- tetragonal ordered Ge$_{0.5}$Si$_{0.5}$S$_2$ (I$\bar{4}$), Mg$_\text{i}$ center: DFT (r2SCAN) (remark: with the framework broken) Mg binding energy (one added atom) 0.56 eV